8H-ZnS, biaxially strained by -3.6% in the (10-10) plane, cell otherwise fixed by Stillinger-Weber (force field) -> lowest zone-center optical phonon frequency (negative if imaginary) 51.74 cm^-1
Sn4S2TeSe (Pm) by rVV10 -> hole effective mass m_h* harmonically averaged over directions 0.302 m0, Hill shear modulus 15.59 GPa, VRH Young's modulus 39.32 GPa, highest phonon frequency at q = 0 for the cell used in the calculation 242.4 cm^-1, formation energy referenced to the Pmn21 phases of Sn2STe and Sn2SSe 6.454 meV/atom, ν (Hill average) 0.261